hR24-WB3; DFT-r2SCAN; B0: 300 GPa
Na3LaHo2Se6 [C2/m]; r2SCAN+rVV10; lanthanum electric field gradient (Vzz): 3.95 ×10²¹ V/m²; quadrupole asymmetry parameter for lanthanum: 0.13; La quadrupolar coupling magnitude: 19.7 MHz; highest La NQR frequency: 4.21 MHz
HfCo3Zn2 [P4/mmm], on the lattice of VCo3Zn2; DFT-HSE06 (remark: without LO-TO splitting); highest-frequency Γ mode without LO–TO splitting: 289 cm⁻¹
ordered Mg0.5Cd0.5Sb [R3m]; r2SCAN+rVV10; total magnetic moment per atom: 0.00 Bohr magnetons per atom
Sc7Ru2Te2 [Imm2], temperature: 300; DFT-PBEsol (remark: without scattering by electrons; metallic, and in good metals electrons carry most of the heat; the lattice part leaves out scattering by electrons, so may be too high); lattice thermal conductivity along the most conductive direction at room temperature from the Boltzmann transport equation with PBEsol: 2.33 W m⁻¹ K⁻¹; average κL at room temperature without isotope scattering (PBEsol, phonon BTE): 2.08 W m⁻¹ K⁻¹; lattice thermal conductivity along the a axis at room temperature from the Boltzmann transport equation with the PBEsol functional: 2.33 W m⁻¹ K⁻¹; b-axis lattice thermal conductivity κ_lat at room temperature (PBEsol, phonon BTE): 2.04 W m⁻¹ K⁻¹; c-axis lattice thermal conductivity at room temperature (BTE, PBEsol): 1.85 W m⁻¹ K⁻¹
Mn3FeNi2 (1 1 0) [P4/mmm], 8.1 Å thin film; DFT-PBEsol (remark: doubtful); electron work function: 4.72 eV
YPd5Ge [P4/mmm]; DFT-r2SCAN; D(EF): 0.14 per eV per atom
Cs2Au2SnS4 [Fddd], negative charge carriers (e⁻); HSE06 + spin-orbit coupling; thermoelectric power at 900 K and a carrier density of 1e+18 cm⁻³: -547 μV/K; thermoelectric power at 900 K and a carrier density of 1e+19 cm⁻³: -352 μV/K; thermoelectric power at 900 K and a carrier density of 1e+20 cm⁻³: -181 μV/K; thermoelectric power at 900 K and a carrier density of 1e+21 cm⁻³: -68 μV/K
Mg2OSe [Pmmn], negative charge carriers (e⁻); HSE06 + spin-orbit coupling; thermoelectric power at room temperature and a carrier density of 1e+18 cm⁻³: -310 μV/K; thermoelectric power at room temperature and a carrier density of 1e+19 cm⁻³: -135 μV/K; thermoelectric power at room temperature and a carrier density of 1e+20 cm⁻³: -63 μV/K
PrH2Cl [R-3m]; r2SCAN+rVV10 (remark: 4f levels left out); distance to the convex hull: 0.0 meV/atom; ρ: 4.48 g/cm³
tetragonal barium ditelluride (112) with a tetragonal molybdenum dioxide (100) overlayer; r2SCAN+rVV10 (remark: this method failed a lab check: work of separation); work of separation W_sep: 0.715 J/m^2
Re2CoGaGe4 [Pnn2]; DFT-PBEsol; total magnetic moment per atom: 0.00 Bohr magnetons per atom